Formula	Space group	Functional	Result
tetragonal ZnMgS₂	P-4m2	GGA-PBE	unit cell volume 86.38 Å³; number of formula units Z 1; volume per atom 21.60 Å³
rhombohedral Ge₂Te₃	R-3m	rev-vdW-DF2	unit cell volume (hexagonal axes) 411.8 Å³; number of formula units Z 3; volume per atom 27.45 Å³